First-principles data

| formula | symmetry | system | functional | remark | result |
|---|---|---|---|---|---|
| monoclinic PtP<sub>2</sub>S<sub>6</sub> | C2 | Cl replacing S, Wyckoff position 4c at (0.24, -0.0, 0.76) | r²SCAN+rVV10 with HSE06 band edges | - | zero phonon line (electron capture at charge +1) 1.17 eV; relaxation energy (electron capture at charge +1) 0.46 eV; mean phonon energy (electron capture at charge +1) 30 meV; lower bound on the Huang Rhys factor (electron capture at charge +1) 15.2; classical barrier to nonradiative capture (electron capture at charge +1) 0.28 eV; emission peak if radiative (electron capture at charge +1) 0.71 eV |
| AgPO3 | P21/c | Ag vacancy | r²SCAN with HSE06 band edges | further charges may be stable | zero phonon line (electron capture at charge 0) 2.66 eV; relaxation energy (electron capture at charge 0) 0.98 eV; mean phonon energy (electron capture at charge 0) 68 meV; classical barrier to nonradiative capture (electron capture at charge 0) 0.72 eV; emission peak if radiative (electron capture at charge 0) 1.68 eV; emission width at 300 K (electron capture at charge 0) 0.65 eV |